rhombohedral intermetallic ScAg₆Zn₈ (space group R3̄, #148) / r2SCAN / mean Bader basin volume (Sc): 12.4 Å³ / mean Bader basin volume (Ag): 19.2 Å³ / mean Bader basin volume (Zn): 15.2 Å³
ScGa2AlN4 (space group Cmmm), Fe substituting for Ga, 1 in 8 / HSE06 (remark: doubtful: it includes the strain energy of another functional's geometry) / substitution energy: 0.17 eV
Na2LiRhO4 (space group P2/m) / r2SCAN / calculated band gap: 0.98 eV
tetragonal intermetallic MnNi₂Ir (space group P4/mmm, #123), 193Ir Mössbauer effect / r2SCAN / isomer shift against Ir metal (Ir): 0.85 mm/s
CaYAgS3 (space group C2/m) / r2SCAN / bulk modulus: 66 GPa
triclinic C₁₈H₃₈N₄O₈ (space group P1̄, #2) / r2SCAN+rVV10 / electrons per atom (filled shells, N 2p): 4.0 / band centre from the valence band top (filled shells, N 2p): -5.80 eV
orthorhombic NiSbF (space group Pmmn, #59) / r2SCAN / permittivity at 633 nm (ε1): 0.22 / permittivity at 633 nm (ε2): 14
InI(001) [Cmcm] on a BN(0001) [P6₃/mmc] substrate / r2SCAN+rVV10 with HSE06 band edges / valence offset (film less substrate): 1.92 eV / conduction offset (film less substrate): -2.18 eV
tetragonal La₄Pt₂O (lanthanum platinum oxide) (space group I4/mmm, #139) / r2SCAN / mean Bader charge (La): 1.44 e / mean Bader charge (Pt): -2.16 e / mean Bader charge (O): -1.43 e
orthorhombic Fe₂CoSi (iron cobalt silicide) (space group Pmmm, #47) / r2SCAN / states at the Fermi level: 0.54 per eV per atom
vulcanite CuTe (space group Pmmn) / PBEsol+SOC / resistivity at 300 K (a): 22 μΩ cm / resistivity at 300 K (b): 22 μΩ cm / resistivity at 300 K (c): 270 μΩ cm
CdI2-type GeS₂ / r2SCAN+rVV10 / energy of formation: -0.29 eV per atom [expt.: GeS2 (phase not stated): formation enthalpy -125.4 kJ/mol (298 K)]
monoclinic intermetallic TaW₄ (space group C2/m, #12), partner: Zn(0001) / r2SCAN+rVV10 / work of adhesion to Zn(0001) by r2SCAN+rVV10: 3.86 J/m² / wetting ratio with Zn(0001) by r2SCAN+rVV10: 3.25
BSeCl (space group Amm2), +1% uniaxial strain along [010] / HSE06+D3 / lowest optical phonon at the zone centre (negative if imaginary): 55.10 cm⁻¹
monoclinic YWO₄ (yttrium tungsten oxide) (space group C2, #5) / r2SCAN+U / elastic constant (C44): 61.5 GPa / elastic constant (C55): 90.4 GPa / elastic constant (C66): 73.7 GPa / elastic constant (C15): -4.2 GPa / elastic constant (C25): -9.8 GPa / elastic constant (C35): -17.2 GPa
amorphous Si68P15Li9Zr8 oxide / r2SCAN with HSE06's shift (remark: a learned potential made the glass) / calculated Tauc gap: 6.379 eV / refractive index at 633 nm: 1.525